* Ca<sub>8</sub>Rh<sub>2</sub>Ag (Cm, #8): DFT-r2SCAN energy above hull 57 meV/atom, cohesive energy 2.99 eV/atom, states at Fermi level 0.55 per eV per atom, unenhanced Sommerfeld coefficient 14.3 mJ/(mol K²), density 3.16 g/cm³
* Ca<sub>2</sub>CoRh<sub>2</sub>Ir<sub>2</sub>B<sub>4</sub> (Fmmm, #69): DFT-r2SCAN energy above hull 45 meV/atom, cohesive energy 5.97 eV/atom, states at Fermi level 0.34 per eV per atom, unenhanced Sommerfeld coefficient 8.8 mJ/(mol K²), density 8.94 g/cm³, formation energy with spin-orbit coupling -0.618 eV/atom
* MoNi<sub>7</sub> (P-6m2, #187): DFT-r2SCAN energy above hull 86 meV/atom, cohesive energy 4.72 eV/atom, states at Fermi level 0.93 per eV per atom, unenhanced Sommerfeld coefficient 17.52 mJ/(mol K²), density 9.54 g/cm³
* Cs2KTe3 (Cmcm): r²SCAN+rVV10 energy above hull 79 meV/atom, cohesive energy 2.66 eV/atom, states at Fermi level 0.31 per eV per atom, unenhanced Sommerfeld coefficient 4.44 mJ/(mol K²), density 4.01 g/cm³, formation energy with spin-orbit coupling -0.992 eV/atom
* YZr<sub>3</sub>Rh<sub>4</sub> (R-3m, #166): DFT-r2SCAN energy above hull 37 meV/atom, cohesive energy 6.20 eV/atom, states at Fermi level 0.47 per eV per atom, unenhanced Sommerfeld coefficient 8.96 mJ/(mol K²), density 8.52 g/cm³
* Pd3PtAl4 (R3): DFT-r2SCAN energy above hull 0.0 meV/atom, cohesive energy 5.03 eV/atom, states at Fermi level 0.23 per eV per atom, unenhanced Sommerfeld coefficient 4.32 mJ/(mol K²), density 8.96 g/cm³, formation energy with spin-orbit coupling -0.975 eV/atom
* MgNbZn6 (P4/mmm): DFT-r2SCAN energy above hull 90 meV/atom, cohesive energy 2.20 eV/atom, states at Fermi level 0.48 per eV per atom, unenhanced Sommerfeld coefficient 9.04 mJ/(mol K²), density 6.94 g/cm³
* PaHTeBr (R3m): r²SCAN+rVV10 energy above hull 4 meV/atom, cohesive energy 4.41 eV/atom, states at Fermi level 0.55 per eV per atom, unenhanced Sommerfeld coefficient 5.16 mJ/(mol K²), density 7.33 g/cm³, formation energy with spin-orbit coupling -1.113 eV/atom
* PdAuBi<sub>2</sub> (P-3m1, #164): DFT-r2SCAN energy above hull 0.0 meV/atom, cohesive energy 3.20 eV/atom, states at Fermi level 0.39 per eV per atom, unenhanced Sommerfeld coefficient 3.68 mJ/(mol K²), density 12.38 g/cm³, formation energy with spin-orbit coupling -0.125 eV/atom
* Sr<sub>2</sub>Rh<sub>3</sub>PtAs<sub>4</sub> (P-4m2, #115): DFT-r2SCAN energy above hull 76 meV/atom, cohesive energy 4.54 eV/atom, states at Fermi level 0.57 per eV per atom, unenhanced Sommerfeld coefficient 13.4 mJ/(mol K²), density 8.52 g/cm³, formation energy with spin-orbit coupling -0.822 eV/atom
* Bi<sub>4</sub>InSe<sub>7</sub> (P-3m1, #164): r²SCAN+rVV10 energy above hull 39 meV/atom, cohesive energy 3.08 eV/atom, states at Fermi level 0.63 per eV per atom, unenhanced Sommerfeld coefficient 17.9 mJ/(mol K²), density 7.34 g/cm³, formation energy with spin-orbit coupling -0.364 eV/atom
* CrNb<sub>3</sub>S<sub>6</sub> (P6<sub>3</sub>22, #182): DFT-r2SCAN energy above hull 0.0 meV/atom, cohesive energy 5.37 eV/atom, states at Fermi level 0.13 per eV per atom, unenhanced Sommerfeld coefficient 3.1 mJ/(mol K²), density 4.91 g/cm³
* Y<sub>5</sub>Ge<sub>2</sub>Bi (I4/mcm, #140): DFT-r2SCAN energy above hull 36 meV/atom, cohesive energy 4.71 eV/atom, states at Fermi level 0.64 per eV per atom, unenhanced Sommerfeld coefficient 12.08 mJ/(mol K²), density 6.20 g/cm³, formation energy with spin-orbit coupling -0.870 eV/atom
* Tl<sub>2</sub>MnU<sub>2</sub>Se<sub>6</sub> (C2/m, #12): r²SCAN+rVV10 energy above hull 43 meV/atom, cohesive energy 4.42 eV/atom, states at Fermi level 0.21 per eV per atom, unenhanced Sommerfeld coefficient 5.4 mJ/(mol K²), density 7.14 g/cm³, formation energy with spin-orbit coupling -1.087 eV/atom
* LaAg<sub>2</sub>SnSi (I4mm, #107): DFT-r2SCAN energy above hull 22 meV/atom, cohesive energy 3.98 eV/atom, states at Fermi level 0.24 per eV per atom, unenhanced Sommerfeld coefficient 2.85 mJ/(mol K²), density 7.52 g/cm³, formation energy with spin-orbit coupling -0.463 eV/atom
* Sc<sub>2</sub>Pd<sub>8</sub>Te (P4/mmm, #123): DFT-r2SCAN energy above hull 0.0 meV/atom, cohesive energy 4.66 eV/atom, states at Fermi level 0.27 per eV per atom, unenhanced Sommerfeld coefficient 6.9 mJ/(mol K²), density 9.65 g/cm³, formation energy with spin-orbit coupling -0.734 eV/atom
* HfNbS<sub>4</sub> (P2/m, #10): r²SCAN+rVV10 energy above hull 71 meV/atom, cohesive energy 5.74 eV/atom, states at Fermi level 0.38 per eV per atom, unenhanced Sommerfeld coefficient 5.40 mJ/(mol K²), density 5.19 g/cm³, formation energy with spin-orbit coupling -1.443 eV/atom
* Zr<sub>2</sub>(PO<sub>4</sub>)<sub>3</sub> (Pbcn, #60): DFT-r2SCAN energy above hull 62 meV/atom, cohesive energy 6.07 eV/atom, states at Fermi level 0.44 per eV per atom, unenhanced Sommerfeld coefficient 17.5 mJ/(mol K²), density 3.03 g/cm³
* HfCuSiAs (P4/nmm): DFT-r2SCAN energy above hull 12 meV/atom, cohesive energy 5.04 eV/atom, states at Fermi level 0.15 per eV per atom, unenhanced Sommerfeld coefficient 1.40 mJ/(mol K²), density 9.03 g/cm³, formation energy with spin-orbit coupling -0.586 eV/atom
* V<sub>2</sub>RhGa (Pmmn, #59): DFT-r2SCAN energy above hull 48 meV/atom, cohesive energy 4.83 eV/atom, states at Fermi level 0.46 per eV per atom, unenhanced Sommerfeld coefficient 4.28 mJ/(mol K²), density 8.30 g/cm³
* LaRh<sub>3</sub>C (Pm-3m, #221): DFT-r2SCAN energy above hull 32 meV/atom, cohesive energy 5.99 eV/atom, states at Fermi level 0.17 per eV per atom, unenhanced Sommerfeld coefficient 2.05 mJ/(mol K²), density 10.06 g/cm³
* Ag<sub>3</sub>NpS<sub>4</sub> (P2/c, #13): DFT-r2SCAN energy above hull 39 meV/atom, cohesive energy 3.85 eV/atom, states at Fermi level 0.43 per eV per atom, unenhanced Sommerfeld coefficient 8.16 mJ/(mol K²), density 7.04 g/cm³, formation energy with spin-orbit coupling -0.742 eV/atom
* ScIrZnGa (F-43m, #216): DFT-r2SCAN energy above hull 92 meV/atom, cohesive energy 4.53 eV/atom, states at Fermi level 0.30 per eV per atom, unenhanced Sommerfeld coefficient 2.80 mJ/(mol K²), density 10.26 g/cm³, formation energy with spin-orbit coupling -0.660 eV/atom
* ZrTi<sub>2</sub>Pd<sub>4</sub>P<sub>4</sub> (Pm, #6): DFT-r2SCAN energy above hull 31 meV/atom, cohesive energy 5.05 eV/atom, states at Fermi level 0.16 per eV per atom, unenhanced Sommerfeld coefficient 4.1 mJ/(mol K²), density 7.03 g/cm³
* Hf<sub>2</sub>Rh<sub>5</sub>Sn (Pbam, #55): DFT-r2SCAN energy above hull 0.0 meV/atom, cohesive energy 6.32 eV/atom, states at Fermi level 0.43 per eV per atom, unenhanced Sommerfeld coefficient 8.08 mJ/(mol K²), density 13.01 g/cm³, formation energy with spin-orbit coupling -0.919 eV/atom
* Sr<sub>3</sub>Ir<sub>3</sub>Ga<sub>8</sub> (Immm, #71): DFT-r2SCAN energy above hull 118 meV/atom, cohesive energy 4.04 eV/atom, states at Fermi level 0.45 per eV per atom, unenhanced Sommerfeld coefficient 14.8 mJ/(mol K²), density 8.39 g/cm³, formation energy with spin-orbit coupling -0.496 eV/atom
* ZrTi<sub>2</sub>Ni<sub>2</sub>Pd<sub>2</sub>As<sub>4</sub> (Pm, #6): DFT-r2SCAN energy above hull 22 meV/atom, cohesive energy 4.80 eV/atom, states at Fermi level 0.19 per eV per atom, unenhanced Sommerfeld coefficient 5.1 mJ/(mol K²), density 7.60 g/cm³
* LaScSb (I4/mmm): r²SCAN+rVV10 energy above hull 0.0 meV/atom, cohesive energy 4.79 eV/atom, states at Fermi level 0.70 per eV per atom, unenhanced Sommerfeld coefficient 4.92 mJ/(mol K²), density 5.91 g/cm³
* Hf<sub>2</sub>Zn<sub>3</sub> (Cmcm, #63): DFT-r2SCAN energy above hull 22 meV/atom, cohesive energy 3.68 eV/atom, states at Fermi level 0.63 per eV per atom, unenhanced Sommerfeld coefficient 7.45 mJ/(mol K²), density 10.69 g/cm³, formation energy with spin-orbit coupling -0.249 eV/atom
* NbRh (Pmma): DFT-r2SCAN energy above hull 6 meV/atom, cohesive energy 6.38 eV/atom, states at Fermi level 0.83 per eV per atom, unenhanced Sommerfeld coefficient 3.90 mJ/(mol K²), density 10.39 g/cm³
* ZrCoIr (Imma, #74): DFT-r2SCAN energy above hull 60 meV/atom, cohesive energy 6.44 eV/atom, states at Fermi level 0.58 per eV per atom, unenhanced Sommerfeld coefficient 4.14 mJ/(mol K²), density 12.23 g/cm³, formation energy with spin-orbit coupling -0.597 eV/atom
* FeTa<sub>2</sub>S<sub>5</sub> (Cmcm, #63): r²SCAN+rVV10 energy above hull 60 meV/atom, cohesive energy 5.64 eV/atom, states at Fermi level 0.10 per eV per atom, unenhanced Sommerfeld coefficient 1.84 mJ/(mol K²), density 6.07 g/cm³, formation energy with spin-orbit coupling -1.015 eV/atom